Task: estimate the EAM (force field) result for CoAgCu4 (P4mm).
Answer: volume 12.9 Å³/atom

Task: estimate the r2SCAN+rVV10 result for C10H20O7 (P-1).
Answer: volume 7.2 Å³/atom

Task: estimate the r2SCAN+rVV10 result for Tl3PuSb2S6 (P-1).
Answer: volume 26.6 Å³/atom

Q: What does r²SCAN give for MgTi (Cmme)?
A: The volume is 19.4 Å³/atom.